DFT results

r2SCAN gives the tetragonal Fe$_{6}$Hf$_{7}$Ge$_{6}$H$_{8}$ (001) surface [I4/mmm, No. 139] a surface energy γ of 1.45 J m⁻².

MVS predicts that $\mathrm{Ge_{Si}}$ in langasite-type Ba$_{3}$Fe$_{3}$Si$_{2}$NbO$_{14}$ (substitution level 1/4) (remark: not the ground state) has a net spin magnetic moment per cell of 30 μB and a largest local spin magnetic moment μ$_{spin}$ of 4.083 μB.

r2SCAN gives monoclinic Cu$_{2}$CaSr$_{3}$O$_{6}$ [Cm, No. 8] a 1D u$_{rms}$(Sr) at 298 K of 0.072 Å, a 1D u$_{rms}$(Ca) at 298 K of 0.082 Å, a 1D u$_{rms}$(Cu) at 298 K of 0.069 Å and a 1D u$_{rms}$(O) at 298 K of 0.084 Å.

r²SCAN+rVV10 gives rhombohedral RhSr$_{2}$Si [R3m, No. 160] a worst-axis ρ$_{0λ}$ of 55.4 ×10⁻¹⁶ Ω m².